## NbTi3O8 (space group C2/m)
revPBE results
unit cell volume: 268.9 Å³
number of atoms in the cell: 24
volume per atom: 11.20 Å³

## Cd7Sn (space group P4/mmm)
DFT-r2SCAN results
unit cell volume: 179.9 Å³
number of atoms in the cell: 8

## In4B2P3Sb3 (space group P3m1)
DFT-PBE results
unit cell volume (Z = 1): 305.5 Å³
volume per atom: 25.46 Å³

## HfNbO4 (space group P-4m2)
MACE-MPA-0 (machine-learned potential) results
unit cell volume: 66.34 Å³
number of formula units Z: 1
volume per atom: 11.06 Å³

## Mn2Fe3 (space group C2/m)
DFT-PBE results
unit cell volume: 111.8 Å³
number of atoms in the cell: 10

## Zr6InSi (space group Pm-3)
SevenNet-l3i5 (machine-learned potential) results
unit cell volume (8 atoms): 168.3 Å³
volume per atom: 21.04 Å³

## NaLiSe2 (space group P-6m2)
DFT-r2SCAN results
unit cell volume: 361.2 Å³
number of formula units Z: 4

## Mg2AsP7 (space group P1)
DFT-r2SCAN results
unit cell volume: 202.0 Å³
number of formula units Z: 1

## RbSeH (space group P4/nmm)
r2SCAN+rVV10 results
unit cell volume: 152.2 Å³
number of atoms in the cell: 6

## bismuth pentafluoride (space group I4/m)
r2SCAN+D4 results
unit cell volume (Z = 2): 173.6 Å³
volume per atom: 14.47 Å³

## alpha-quartz silica
SevenNet-l3i5 (machine-learned potential) results
unit cell volume (9 atoms): 120.7 Å³

## B-tantala
DFT-r2SCAN results
unit cell volume (Z = 4): 335.4 Å³
volume per atom: 11.98 Å³

## PtRu (space group R-3m)
SevenNet-l3i5 (machine-learned potential) results
unit cell volume (hexagonal axes, 6 atoms): 88.84 Å³

## Rb5Pa3Te8 (space group R-3m)
r2SCAN+rVV10 results
unit cell volume (hexagonal axes): 1921 Å³
number of atoms in the cell: 48

## CsKCrI4 (space group P42/mmc)
DFT-r2SCAN results
unit cell volume: 678.2 Å³
number of formula units Z: 2

## Mg8S5Se3 (space group P3m1)
MACE-MPA-0 (machine-learned potential) results
unit cell volume (16 atoms): 395.9 Å³
volume per atom: 24.74 Å³

## RbKHgSb (space group P-3m1)
PET-OMAD-S (machine-learned potential) results
unit cell volume (Z = 2): 290.4 Å³
volume per atom: 36.30 Å³

## tetragonal PTO (space group P4mm)
MACE-MPA-0 (machine-learned potential) results
remark: doubtful: it relaxed to a cell whose proportions differ from the given one's by over 8%
unit cell volume: 72.17 Å³
number of atoms in the cell: 5
volume per atom: 14.43 Å³

## CdZn4S3Se2 (space group I-4m2)
DFT-r2SCAN results
unit cell volume (20 atoms): 436.7 Å³
volume per atom: 21.83 Å³

## TaNb2WC4 (space group R3m)
DFT-r2SCAN results
unit cell volume (hexagonal axes, 24 atoms): 263.6 Å³

## Fe2MoNi2 (space group C2/m)
PET-OMat-S (machine-learned potential) results
unit cell volume (10 atoms): 120.4 Å³

## Li2HgSnS2Te2 (space group C2)
DFT-PBEsol results
unit cell volume (Z = 2): 432.4 Å³

## Sr2Sn3O8 (space group C2/m)
DFT-r2SCAN results
unit cell volume: 390.7 Å³
number of formula units Z: 2

## MgSc2CSn (space group P4/mmm)
DFT-PBEsol results
unit cell volume: 88.39 Å³
number of atoms in the cell: 5

## Dy3CoGaS7 (space group P6_3)
DFT-r2SCAN results
unit cell volume (Z = 2): 487.9 Å³

## Ag8Al (space group I4/mmm)
vdW-DF2 results
unit cell volume (18 atoms): 352.9 Å³

## Cs2LiCoF6 (space group R-3m)
DFT-PBEsol results
unit cell volume (hexagonal axes): 931.8 Å³
number of formula units Z: 6

## Ni5CuIn2 (space group R-3m)
DFT-r2SCAN results
unit cell volume (hexagonal axes, Z = 3): 306.4 Å³

## TaAgAl (space group Cmme)
DFT-r2SCAN results
unit cell volume (Z = 8): 402.7 Å³

## BaSnS3 (space group C2/m)
DFT-PBEsol results
unit cell volume: 501.8 Å³
number of atoms in the cell: 20

## BeCdZn2S4 (space group Amm2)
DFT-r2SCAN results
unit cell volume (Z = 2): 314.1 Å³

## La2TiRuO6 (space group P4/mmm)
DFT-PBE results
unit cell volume (Z = 1): 124.6 Å³
volume per atom: 12.46 Å³